crystal & symmetry & case & theory & remark & computed band-gap energy [eV] \\
\hline
monoclinic C5H8N4O & No. 14 & - & HSE & - & 5.13 \\
rhombohedral Ba3PtAu2As3 & No. 155 & - & HSE & - & 0.00 \\
CdZrCu4 & F-43m & - & HSE & - & 0.00 \\
orthorhombic K3TaSe4 & No. 62 & - & r2SCAN+rVV10 & - & 2.52 \\
cubic MgHf3O4 & No. 221 & with the lattice vectors of MgHf3N4 & SCAN & - & 0.00 \\
K2PtSe2 & Immm & - & HSE & - & 2.00 \\
CaFeRuAs2 & I-4m2 & - & HSE & - & 0.00 \\
monoclinic Mn2TaNbO8 & No. 3 & - & TASK & doubtful: so small a gap may close between the k-points & 0.09 \\